Crystal, Symmetry, Method, Result
trigonal HfSnS2Se2, P3m1, r2SCAN+rVV10, unit cell volume 292.5 Å³; number of atoms in the cell 12
orthorhombic C14H14CdN4O4, Iba2, r2SCAN+rVV10, conventional cell volume (148 atoms) 1413 Å³; volume per atom 9.550 Å³
monoclinic Zr3Hf2ScN6, C2/m, DFT-r2SCAN, unit cell volume 282.5 Å³; number of atoms in the cell 24
BiZrO4, Cmmm, DFT-r2SCAN, cell volume V 168.8 Å³; number of atoms in the cell 12; volume per atom 14.07 Å³
Nb3Mo3AgAl, Pmm2, DFT-PBEsol, cell volume (Z = 1) 129.0 Å³
rhombohedral Au2Nb2TaC2, R-3m, DFT-r2SCAN, cell volume (hexagonal axes) 302.4 Å³; number of formula units Z 3
tetragonal Au4PtSc5, P4/mmm, SCAN+rVV10, volume of the conventional unit cell (Z = 1) 184.7 Å³
orthorhombic antimony(III) fluoride, Pnma, HSE06+D3, unit cell volume (16 atoms) 253.8 Å³
trigonal TiSSe, P3m1, DFT (LDA), cell volume (3 atoms) 55.80 Å³
monoclinic AuKBr3, C2/m, r2SCAN+rVV10, unit cell volume 626.4 Å³; number of atoms in the cell 20
monoclinic Al3PAsSb, Cm, PET-MAD-S 1.6 (machine-learned potential), unit cell volume 288.8 Å³; number of atoms in the cell 12; volume per atom 24.06 Å³
TiWC2, R-3m, PET-MAD-S 1.6 (machine-learned potential), "unit-cell volume (hexagonal axes, 12 atoms) 122.6 Å³"
rhombohedral TiZn2GeO6, R3, DFT-HSE06, volume of the conventional unit cell (hexagonal axes) 294.6 Å³; number of atoms in the cell 30; volume per atom 9.821 Å³
monoclinic Ag3CsSe2, C2/m, r2SCAN+rVV10, cell volume 308.6 Å³; number of formula units Z 2; volume per atom 25.72 Å³
cubic europium(II) telluride, Fm-3m, DFT-PBEsol, volume of the conventional unit cell 258.8 Å³; number of formula units Z 4
rhombohedral NbVCSi, R3m, DFT-PBE, "unit-cell volume (hexagonal axes, 12 atoms) 156.0 Å³"